Simulation summary

With r2SCAN+rVV10, we obtain for antimony-121 Mössbauer spectra of monoclinic Ba2 In2 La1 Sb4 [C2/m] a mean isomer shift δ with respect to InSb of 0.23 mm/s.